Computed values

DFT-HSE06 run on hexagonal GaN, N self-interstitial finished: ε(2+/3+) − E_v = 0.02 eV, E_c − ε(2+/3+) = 3.18 eV, ε(+/2+) − E_v = 0.33 eV, E_c − ε(+/2+) = 2.86 eV, ε(0/+) − E_v = 1.99 eV, E_c − ε(0/+) = 1.20 eV
DFT-HSE06 run on Al2SiTe [I-42d], Te on Al's site finished: ε(0/+) − E_v = 0.33 eV, E_c − ε(0/+) = 1.26 eV, ε(-/0) − E_v = 0.84 eV, E_c − ε(-/0) = 0.74 eV